1. FeErGe (#26): GGA-PBE unit-cell volume (Z = 4) 217.0 Å³
2. CaSrBa2 (#35): GGA-PBEsol conventional cell volume 412.8 Å³, number of formula units Z 2
3. La2Ni2Zn3Al (Cm): r²SCAN unit cell volume (16 atoms) 297.6 Å³, volume per atom 18.60 Å³
4. BiP (#186): r²SCAN volume of the conventional unit cell (Z = 2) 126.5 Å³